First-principles data

formula; space group; functional; result
CaMgAg4Se8; I-4, #82; PET-OMAD-S (machine-learned potential); "cell volume 647.9 Å³; number of atoms in the cell 28; volume per atom 23.14 Å³"
Ni3In2Ga; P6/mmm, #191; r²SCAN+rVV10; "cell volume 95.34 Å³; number of atoms in the cell 6"
ZrAu2; I4/mmm, #139; SCAN; "cell volume 110.3 Å³; number of atoms in the cell 6; volume per atom 18.38 Å³"
YIr2; P63/mmc, #194; r2SCAN meta-GGA; "cell volume (Z = 4) 213.7 Å³; volume per atom 17.81 Å³"
Hf4Ni4BiSb3; Pmm2, #25; rVV10; "cell volume 262.2 Å³; number of atoms in the cell 12"
Cr2SbTe; P-6m2, #187; PET-OMat-S (machine-learned potential); "cell volume 87.27 Å³; number of atoms in the cell 4; volume per atom 21.82 Å³"
TaNbMoWAs8; Cm, #8; DFT-LDA; "cell volume 410.8 Å³; number of atoms in the cell 24; volume per atom 17.12 Å³"
In4PAsSb2; R3m, #160; DFT (PBEsol); cell volume (hexagonal axes, 24 atoms) 735.3 Å³
w-BN; -; r²SCAN+rVV10; "cell volume 23.53 Å³; number of formula units Z 2"
Zn2SbTi3O8; R-3m; PET-OMat-S (machine-learned potential); cell volume (hexagonal axes, 42 atoms) 502.8 Å³
Hf3Ti2Al3; P63/mcm, #193; r2SCAN meta-GGA; "cell volume 298.9 Å³; number of atoms in the cell 16"
Fe7O4(PO4)4; P-1, #2; r²SCAN+U; "cell volume 352.8 Å³; number of atoms in the cell 31; volume per atom 11.38 Å³"
LaYTa2O8; P1, #1; DFT (PBE); "cell volume (Z = 1) 150.7 Å³; volume per atom 12.56 Å³"
Bi2SSe2; R3m, #160; r²SCAN+D3(BJ); "cell volume (hexagonal axes, 15 atoms) 420.2 Å³; volume per atom 28.01 Å³"
La2Y2BiSb; Imma, #74; r²SCAN+D3(BJ)+SOC; "cell volume (Z = 4) 755.8 Å³; volume per atom 31.49 Å³"
Na2BiCu4O8; I4/mmm, #139; r2SCAN meta-GGA; cell volume (30 atoms) 411.3 Å³
CaPdIn2; Cmcm; r2SCAN meta-GGA; "cell volume 363.8 Å³; number of atoms in the cell 16"
rock-salt SnAs; Fm-3m; r²SCAN+rVV10; "cell volume 187.6 Å³; number of atoms in the cell 8"
La2AuO2F3; C2/m, #12; HSE06 hybrid DFT; "cell volume 293.9 Å³; number of formula units Z 2; volume per atom 18.37 Å³"
InSbSeS2; R-3m; r²SCAN+rVV10; "cell volume (hexagonal axes) 732.6 Å³; number of formula units Z 6"
Nd4NiIn; F-43m, #216; DFT (PBE); "cell volume 2745 Å³; number of formula units Z 16; volume per atom 28.59 Å³"
WNb2Rh3; P4/mmm, #123; r²SCAN+rVV10; "cell volume 90.90 Å³; number of formula units Z 1"
LiAlS2; I-42d; r²SCAN+rVV10; "cell volume 313.0 Å³; number of atoms in the cell 16"
RbPd2As2; Pnma; r²SCAN+rVV10; "cell volume 486.0 Å³; number of atoms in the cell 20"